Computed values

Within r2SCAN meta-GGA, Ba$_{5}$Zn$_{4}$Ga in P4/mmm is found to have a K$_{0}$ of 24 GPa. LaBrI$_{2}$ in Cmcm was studied in HSE06+D3, where its computed E$_{g}$ (direct) equals 3.445 eV. Pd$_{3}$ZnSb in P2$_{1}$/m was studied in r2SCAN meta-GGA, where its hyperbolic bandwidth equals 0.00 eV and its interband ε$_{2}$ averaged over 800–2500 nm equals 27. Within r2SCAN meta-GGA, Y$_{2}$CuAuO$_{4}$ in P$\bar{6}$m2 (at 300 K) is found to have an a-axis phonon thermal conductivity κ$_{ph}$ of 11 W m-1 K-1, a phonon thermal conductivity along b of 11 W m-1 K-1 and a lattice thermal conductivity along the c axis of 11 W m-1 K-1. Within vdW-DF-cx, SiTe$_{2}$ (silicon ditelluride) in Ibam (-1.5% biaxial strain in the (001) plane) is found to have a min. optical phonon freq. at Γ (imag. as negative) of 59.83 cm^-1. Within r2SCAN with spin–orbit coupling, n-type carriers in Ca$_{2}$LaAgSe$_{4}$ in P2/m is found to have an absolute Seebeck coefficient S(T = 300 K) at doping level N = 1e+18 cm⁻³ of -491 uV/K, an absolute Seebeck coefficient S(T = 300 K) at doping level N = 1e+19 cm⁻³ of -296 uV/K, an absolute Seebeck coefficient S(T = 300 K) at doping level N = 1e+20 cm⁻³ of -124 uV/K and an absolute Seebeck coefficient S(T = 300 K) at doping level N = 1e+21 cm⁻³ of -18 uV/K. Within r2SCAN+rVV10, MnN$_{2}$Cl$_{2}$ in C2/m is found to have a conduction-band effective mass of 6.60 m_e. RbKLi$_{2}$Se$_{2}$ in P4mm was studied in r2SCAN meta-GGA, where its E$_{f}$ equals -1.4 eV atom⁻¹.